DFT results

When Mg(ClO4)2 (anhydrous magnesium perchlorate) in P21/c is calculated with r²SCAN (remark: without LO-TO splitting), the highest phonon wavenumber at q = 0 (without LO–TO splitting) is 1285 1/cm. When conduction-band electrons in Sn3BaO4 in P-62c is calculated with HSE06+SOC, the Seebeck coefficient at 300 K and a carrier concentration of 1e+18 cm⁻³ is -426 uV/K, the Seebeck coefficient at 300 K and a carrier concentration of 1e+19 cm⁻³ is -237 uV/K, the Seebeck coefficient at 300 K and a carrier concentration of 1e+20 cm⁻³ is -110 uV/K and the Seebeck coefficient at 300 K and a carrier concentration of 1e+21 cm⁻³ is -61 uV/K. We ran r²SCAN+U on MoVAlO6 in P42nm and found that its magnetization M is 0.00 Bohr magnetons per atom. We ran r²SCAN shifted to the HSE06 gap on Li4Y3InS8 in R-3m and found that its n∞ is 2.37, its ε_inf is 5.64, its refractive index at a wavelength of 589 nm is 2.54, its Δn(λ → ∞) is 0.088, its birefringence at 589 nm is 0.109 and its energy at which direct absorption first reaches 1 per micrometre is 2.28 eV. When MoBa2F7 in P1 is calculated with r²SCAN+U, the volume dependence of the magnetic moment, ∂ln m/∂ln V is 0.02 and the hydrostatic bulk modulus is 53.9 GPa. When a Pt substitutional on Pd (Pt_Pd) in Ag2PdY3 in P4/mmm (1 in 4) is calculated with vdW-DF-C09, the density of states within about 0.4 eV of the Fermi energy is 0.774 states/eV per atom. We ran r²SCAN on InAg2 in Cmcm and found that its C11 is 120 GPa, its C12 is 63.2 GPa, its C13 is 68.5 GPa, its C22 is 116 GPa, its C23 is 65.5 GPa and its C33 is 129 GPa. We ran r²SCAN+rVV10 on the (111) surface of Li3TaTe4 in P-43m (remark: may be polar) and found that its surface energy per unit area is 0.39 J/m2.